{"formula": "fcc La", "sg": "Fm-3m", "xc": "WC", "average DOS within approximately ±0.2 eV of the Fermi level [states/eV per atom]": 1.774, "⟨v_F⟩ [10⁵ m/s]": 4.680}
{"formula": "Ca₂SbI", "sg": "No. 166", "xc": "r2SCAN+rVV10, harmonic", "1D u_rms(Sb) at 298 K (r2SCAN+rVV10) [Å]": 0.114}